Calculated properties

| compound | symmetry | method | result | observed |
|---|---|---|---|---|
| monoclinic Ca2Si5N8 | Cc, #9 | GW (G₀W₀@r2SCAN) | computed least direct gap 5.60 eV; quasiparticle weight at valence top 0.79; quasiparticle weight at conduction bottom 0.84 | - |
| kyawthuite (bismuth antimonate) | C2/c, #15 | B3LYP | computed least direct gap 4.24 eV | - |
| cubic RbPaO3 | Pm-3m, #221 | HSE06 | computed least direct gap 5.24 eV; computed band gap with spin-orbit coupling 4.23 eV; computed least direct gap with spin-orbit coupling 4.73 eV | - |
| monoclinic C2H10F7N2Ta | C2/c, #15 | HSE06 | computed least direct gap 7.69 eV; computed band gap with spin-orbit coupling 7.54 eV; computed least direct gap with spin-orbit coupling 7.58 eV | - |
| monoclinic RbSrCrO4 | P2_1/m, #11 | r2SCAN+U | computed least direct gap 0.56 eV | - |
| triclinic YBiSc2(BO3)4 | P1, #1 | r2SCAN | computed least direct gap 4.57 eV | - |
| monoclinic C8H16N2NiS2 | C2/c, #15 | HSE06 | computed least direct gap 3.66 eV; computed band gap with spin-orbit coupling 3.66 eV | - |
| triclinic C6H4BaN2O5 | P-1, #2 | HSE06 | computed least direct gap 4.45 eV; computed band gap with spin-orbit coupling 4.45 eV | - |
| orthorhombic Li8Sb2Po | Immm, #71 | HSE06 | computed least direct gap 1.42 eV; computed band gap with spin-orbit coupling 1.12 eV; computed least direct gap with spin-orbit coupling 1.41 eV | - |
| pyrochlore La2Hf2O7 | Fd-3m | HSE06 | computed least direct gap 5.95 eV; density 7.95 g/cm³; energy above competing phases -66 meV/atom | density 7.84 g/cm³ (pyrochlore) |
| rhombohedral Zn2Al3CrO8 | R-3m, #166 | GW (G₀W₀@r2SCAN) | computed least direct gap 5.25 eV; computed band gap with spin-orbit coupling 5.10 eV; quasiparticle weight at valence top 0.74; quasiparticle weight at conduction bottom 0.84 | - |
| AgCuOsCl6 | P-31c | r2SCAN | computed least direct gap 0.07 eV; computed band gap with spin-orbit coupling 0.09 eV | - |
| monoclinic TlNBr | P2_1/c, #14 | HSE06 | computed least direct gap 3.80 eV; computed band gap with spin-orbit coupling 3.48 eV; computed least direct gap with spin-orbit coupling 3.53 eV | - |
| rhombohedral Y7RhBr12 | R-3, #148 | HSE06 | computed least direct gap 0.51 eV; computed band gap with spin-orbit coupling 0.49 eV; computed least direct gap with spin-orbit coupling 0.51 eV | - |
| orthorhombic Si2B2O7 | Pmn2_1, #31 | HSE06 | computed least direct gap 8.33 eV | - |
| orthorhombic YCuS2 | Pnma, #62 | HSE06 | computed least direct gap 2.75 eV; computed band gap with spin-orbit coupling 2.67 eV | - |
| rhombohedral HgInGa3As4S | R3m, #160 | HSE06 | computed least direct gap 0.55 eV | - |
| tetragonal HgBe3Te4 | P-4m2, #115 | HSE06 | computed least direct gap 2.37 eV | - |
| monoclinic Na3Mn2TaSe6 | C2/m, #12 | HSE06 | computed least direct gap 1.15 eV; computed band gap with spin-orbit coupling 1.09 eV | - |
| tetragonal Ba4In2Te2Se5 | P4/mbm, #127 | HSE06 | computed least direct gap 2.71 eV | - |
| triclinic BaSn2VCl8 | P-1, #2 | HSE06 | computed least direct gap 3.26 eV; computed band gap with spin-orbit coupling 3.17 eV | - |
| Rb2LiBrF6 | Pmmn | HSE06 | computed least direct gap 5.12 eV; computed band gap with spin-orbit coupling 5.01 eV | - |
| triclinic C26H20N2O2S4 | P-1, #2 | HSE06 | computed least direct gap 1.44 eV; computed band gap with spin-orbit coupling 1.34 eV | - |
| tetragonal BaCdAsF | P4/nmm, #129 | HSE06 | computed least direct gap 1.65 eV | - |